First-principles data

r²SCAN with HSE06 band edges run on KNa2O(OH) (I4mm), interstitial O, in the growth that favours it most (remark: further charges may be stable) finished: formation energy with Fermi level in mid gap = 0.90 eV
r²SCAN with HSE06 band edges run on magnesium titanium nitride Mg₄TiN₄ (No. 2), substitutional Al impurity at the Ti site (Al_Ti) (remark: further charges may be stable) finished: transition level above valence band (0/-1) = 0.94 eV, transition level below conduction band (0/-1) = 1.85 eV